First-principles data

At the HSE06+D3 level, a two-dimensional (2D) nanosheet of nickel(IV) oxide (NiO2) (P63mc) (1L) shows a surface ionization energy of 9.85 eV.

At the r²SCAN+rVV10 level, the (0001) face of caesium antimony bromide (Cs3Sb2Br9) (P-3m1) shows a surface ionization energy of 5.62 eV.

According to HSE06, the (100) face of Br3CuRb2 (Pnma) (Rb-terminated, with Br and Br beneath, from the bulk band edges) has a surface ionization energy of 4.67 eV.

At the r²SCAN level, the (101) face of stannite-type Cu2FeGeSe4 (terminated by half a layer of Ge, with Se beneath, from the bulk band edges) shows a surface ionization energy of 5.42 eV.

At the r²SCAN level, the (100) face of AgGaI4 (I-4) shows a surface ionization energy of 6.60 eV.

At the r²SCAN+rVV10 level, the (100) face of strontium squarate (SrC4O4) (I4/mcm) shows a surface ionization energy of 5.69 eV.

According to r²SCAN, the (01-12) face of Co3InS2Sn (R-3m) (CoInSn-terminated, with S beneath, from the bulk band edges) has a surface ionization energy of 4.32 eV.

At the HSE06 level, the (10-11) face of rubidium magnesium trichloride (RbMgCl3) (P63/mmc) (terminated by Cl (out of RbCl), with Mg, 2 Cl, Mg, RbCl3, Mg, 2 Cl, Mg, RbCl and RbCl3 beneath, from the bulk band edges) shows a surface ionization energy of 8.09 eV.

At the HSE06 level, the (010) surface of MnHfSb2O8 (Cmmm) (ending in 2 O over MnHfSb2O4, from the bulk band edges) shows a surface ionization energy of 7.09 eV.

According to r²SCAN, the (001) face of As4HgMgSi2 (I-4) (terminated by half a layer of As, with MgSi beneath, from the bulk band edges) has a surface ionization energy of 5.52 eV.

At the HSE06 level, the (010) face of CoO5RhSr2 (Cmc21) (terminated by half a layer of O, with Co beneath, from the bulk band edges) shows a surface ionization energy of 5.48 eV.

According to HISS, the (001) face of FeGe2NaO6 (C2/c) (10.5 Å slab) (remark: not the ground state) has a surface ionization energy of 7.98 eV.